DFT results

| formula | space group | theory | DOS(E_F) [per eV per atom] |
|---|---|---|---|
| CaSc(BO3)2 | R-3 | r2SCAN meta-GGA | 0.45 |
| YPt4CuAl2 | R-3m | r2SCAN meta-GGA | 0.42 |
| Sc6Bi3Sb2Te | C2/m | r2SCAN+rVV10 | 0.25 |
| Mn3TiS6 | R3 | r2SCAN meta-GGA | 0.25 |